Simulation summary

YRh [P21/m]
functional: DFT-HSE06
density of states within about 0.4 eV of the Fermi energy: 0.294 states/eV per atom
highest zone-center phonon frequency of the computed cell: 172.0 cm⁻¹

Sn5Ge10Pb [P3m1], biaxial ε∥ = -2%, (0001) plane
functional: DFT-PBEsol
density of states within about 0.4 eV of the Fermi energy: 0.152 states/eV per atom
half-trace of the in-plane stress tensor (compression negative): -2.541 GPa